* a-As₃₃Ge₃₂Se₃₅: r2SCAN+rVV10 (remark: a learned potential made the glass; its conductivities tend to be high) κ_min (Cahill-Pohl, 300 K) 0.36 W/m-K, κ_min (Cahill-Pohl, high-T limit) 0.37 W/m-K, longitudinal speed of sound 2.79 km s⁻¹, shear-wave velocity V_S 1.55 km s⁻¹
* WRu3 in Pmm2: DFT (PBEsol) mean atomic volume 13.9 Å3/atom
* Zn₂NiWO₆ in P2₁/c, no. 14: r2SCAN+U maximum integrated spin magnetization within an atomic sphere 1.69 μ_B, relative energy of the lowest-lying non-altermagnetic spin structure (lowest altermagnet taken as zero) -5.4 meV per magnetic atom
* HfS3 in P21/m: DFT (r2SCAN) conduction band edge slope dE_c/dT at 300 K with fixed lattice parameters 0.04 meV/K, zero-point renormalization of the conduction band minimum at fixed lattice parameters -10 meV, phonon-induced CBM shift at T = 300 K in a fixed cell -1 meV